With DFT-r2SCAN, we obtain for Hf4SnC2Bi [P-6m2] a plasma frequency of 5.43 eV, a rms Fermi velocity of 7.35 ×10⁵ m/s, a resistivity times mean free path of 12.5 ×10⁻¹⁶ Ω m², a lowest plasma frequency of 2.47 eV, a highest plasma frequency of 6.42 eV and a resistivity times mean free path along best axis of 9.01 ×10⁻¹⁶ Ω m².
With DFT-r2SCAN, we obtain for TiMn2Rh3 [Cmmm] a plasma frequency of 3.17 eV, a rms Fermi velocity of 4.91 ×10⁵ m/s, a resistivity times mean free path of 26.8 ×10⁻¹⁶ Ω m², a lowest plasma frequency of 2.91 eV, a highest plasma frequency of 3.49 eV and a resistivity times mean free path along best axis of 22.2 ×10⁻¹⁶ Ω m².
Calculations on Fe3CoGa [Cm] with DFT-r2SCAN yield a plasma frequency of 5.30 eV, a rms Fermi velocity of 5.43 ×10⁵ m/s, a resistivity times mean free path of 12.4 ×10⁻¹⁶ Ω m², a lowest plasma frequency of 4.97 eV, a highest plasma frequency of 5.65 eV and a resistivity times mean free path along best axis of 11.0 ×10⁻¹⁶ Ω m².
Calculations on tetragonal MnCuAs [P4/nmm] with DFT-r2SCAN yield a plasma frequency of 2.13 eV, a rms Fermi velocity of 4.58 ×10⁵ m/s, a resistivity times mean free path of 51.4 ×10⁻¹⁶ Ω m², a lowest plasma frequency of 0.89 eV, a highest plasma frequency of 2.54 eV and a resistivity times mean free path along best axis of 36.7 ×10⁻¹⁶ Ω m².